We ran r2SCAN+rVV10 on orthorhombic Ce1 Sb1 Te1 [No. 62] and found that its enthalpy of formation is -1.4 eV per atom. We ran DFT (r2SCAN) on LaYbSn [I4/mmm] and found that its absorption cross section per unit volume of a small sphere in water from 400 to 700 nm is 18 μm²/μm³ and its absorption cross section per unit volume of a small sphere in water from 700 to 1350 nm is 5.0 μm²/μm³. We ran DFT (r2SCAN) on tetragonal P1 V3 [No. 82] and found that its reflectance (λ = 450 nm) is 56 %, its reflectance (λ = 550 nm) is 59 %, its reflectance (λ = 633 nm) is 60 % and its reflectance (λ = 650 nm) is 60 %. We ran DFT (r2SCAN) on hexagonal Sn2 Zn1 Zr6 [No. 189] and found that its optical dielectric constant (real part, 633 nm) is -1.8 and its optical dielectric constant (imaginary part, 633 nm) is 19. When triclinic As3 Cu4 O12 Pb1 [No. 2] is calculated with hybrid DFT (HSE06), the highest Cu on-site moment magnitude within atom-centered spheres is 0.77 μB. We ran r2SCAN+rVV10 on monoclinic Mo1 Te6 V2 [No. 12] and found that its enthalpy of formation is -0.3 eV per atom. We ran B3LYP on tetragonal S4 Si1 Zn2 [No. 82] and found that its electronic contribution to the dielectric constant is 4.99, its minimum optical phonon frequency at q = 0 is 103 cm-1 and its highest Γ-point phonon frequency including LO–TO splitting is 541 cm-1. When monoclinic Cs1 Fe1 O4 P1 [No. 4] is calculated with r2SCAN+U, the P–O nearest-neighbor distance is 1.53 Å, the Fe–O nearest-neighbor distance is 1.98 Å and the Cs–O nearest-neighbor distance is 3.06 Å. When KCoTe2 [R3m] (on the lattice of KCoSe2) is calculated with DFT-PBEsol, the frequency of the lowest Γ-point optical mode (negative values denote imaginary frequencies) is 140.3 cm-1. We ran MACE-MPA-0 (machine-learned potential) on RhSnPb [Pba2] (2 + 2 superlattice) and found that its incompressibility is 80 GPa. We ran hybrid DFT (HSE06) on trigonal Hg2 S3 Se3 Zn4 [No. 156] (uniaxially strained by +1% along [0001]) and found that its calculated E$_{g}$ is 1.5 eV. When a-Ni$_{53}$Si$_{24}$P$_{23}$ is calculated with DFT (r2SCAN) (remark: a learned potential made the glass), the mass density is 6.076 g/cm3, the average CN is 9.23, the average bond length is 2.426 Å and the energy of formation from the elements is -0.324 eV per atom.